Computed values

We ran r2SCAN+U on brannerite (Ti2UO6) and found that its conventional cell volume (Z = 2) is 226.4 Å³ and its volume per atom is 12.58 Å³.
We ran BEEF-vdW on Zr2HfY3P6 (space group C2/m) and found that its unit-cell volume (24 atoms) is 486.0 Å³.
We ran SevenNet-l3i5+D3(BJ) (machine-learned potential) on PbCa2Br6 (space group P-31m) and found that its unit cell volume (Z = 1) is 302.1 Å³ and its volume per atom is 33.56 Å³.
We ran HSE06 on PbSbO2F (space group P2_1/m) and found that its unit cell volume (Z = 2) is 188.8 Å³ and its volume per atom is 18.88 Å³.
When Ce5N4F (space group C2/m) is calculated with r2SCAN, the cell volume V (Z = 2) is 331.6 Å³.
When KHS (space group P2_1/m) is calculated with PBEsol+D3, the unit cell volume (6 atoms) is 129.9 Å³ and the volume per atom is 21.65 Å³.
We ran vdW-DF2 on BiScCd (space group P4/nmm) and found that its unit-cell volume (6 atoms) is 178.3 Å³.
When CdMgO2 (space group Pm) is calculated with BLYP, the cell volume is 178.9 Å³, the number of formula units Z is 3 and the volume per atom is 14.91 Å³.